{"formula": "C10H8BrN", "sg": "P2_1/c", "xc": "r²SCAN+rVV10", "distance to the convex hull [meV atom⁻¹]": 238, "crystal binding energy relative to isolated atoms [eV atom⁻¹]": 5.11, "crystallographic density D_x [g/cm³]": 1.83}
{"formula": "Ba2YZn6", "sg": "P6/mmm", "xc": "r²SCAN", "average Bader volume of Ba [Å^3]": 27.2, "average Bader volume of Y [Å^3]": 18.8, "average Bader volume of Zn [Å^3]": 25.1}
{"formula": "Cs2MgC2O6", "sg": "R-3m", "xc": "HSE", "ΔH_f [eV atom⁻¹]": -1.92}
{"formula": "Sr2Zn5Ga", "sg": "Cmcm", "xc": "r²SCAN", "remark": "metallic, and in good metals electrons carry most of the heat", "Pugh ratio (K/G)": 1.99, "v_l [km s⁻¹]": 3.88, "transverse sound velocity [km s⁻¹]": 2.13, "Debye velocity [km s⁻¹]": 2.37, "Debye temperature θ_D [K]": 254, "lower limit of lattice thermal conductivity [W/(m K)]": 0.58}
{"formula": "Ni2Si(101)/DyCl3(010) junction", "xc": "r²SCAN+rVV10", "remark": "this method failed a lab check: work of separation", "separation work [J m⁻²]": 0.482}
{"formula": "In2PbMo2O8", "sg": "R-3m", "xc": "HSE03", "computed direct band gap [eV]": 2.717}
{"formula": "4H-ZnSe", "sg": "P63mc", "xc": "r²SCAN shifted to the HSE06 gap", "computed E_onset − E_g [eV]": 0.04, "photon energy hν at the 10 per micron onset of direct absorption [eV]": 3.84, "589 nm absorption coefficient due to k-conserving transitions [per μm]": 0.00, "photovoltaic efficiency limit of a 0.5 μm film from direct optical transitions [%]": 12.6}
{"formula": "Ni5GeTe2", "sg": "I4/mmm", "xc": "r²SCAN+rVV10", "layer strain upon isolation from the bulk [%]": -0.3, "center-to-center distance between adjacent layers in the bulk [Å]": 9.61, "minimum interatomic separation between neighbouring layers [Å]": 3.87}
{"formula": "Ba3Pt2O9", "sg": "R-3c", "case": "calculated at 600 K", "xc": "r²SCAN", "percentage ratio of third-order to harmonic forces under classical thermal sampling": 24, "100 × τ_4ph⁻¹/τ_total⁻¹ for heat-carrying modes": 16, "percent of lattice heat conduction due to interband phonon tunneling": 20}
{"formula": "PrNi5", "sg": "P6/mmm", "xc": "r²SCAN", "resistivity × MFP, worst axis [×10⁻¹⁶ Ω m²]": 13.1, "spin polarization P of the electric current [%]": 6}
{"formula": "HfPd2Cu", "sg": "P4/mmm", "xc": "HSE", "D(E) averaged from about 0.2 eV below to about 0.2 eV above E_F [states/eV per atom]": 0.229, "average electron speed at the Fermi level [10⁵ m/s]": 8.597}
{"formula": "SrIr3Si2", "sg": "Imma", "xc": "r²SCAN", "elastic tensor component C44 [GPa]": 116, "elastic tensor component C55 [GPa]": 91.2, "elastic tensor component C66 [GPa]": 89.0}
{"formula": "Hf2Cr4Ge5", "sg": "Ibam", "xc": "r²SCAN", "magnitude of the Cr spin magnetic moment with spin-orbit coupling [μ_B]": 2.79}
{"formula": "RaMn(AsO4)2", "sg": "C2/m", "xc": "r²SCAN+U", "net spin moment [μB/atom]": 0.00}
{"formula": "CaVF4", "sg": "C2/c", "xc": "r²SCAN+U", "average electron effective mass [m_0]": 0.71}
{"formula": "NiUCl6", "sg": "C2/m", "xc": "r²SCAN+U+rVV10", "average electron effective mass [m_0]": 11.00}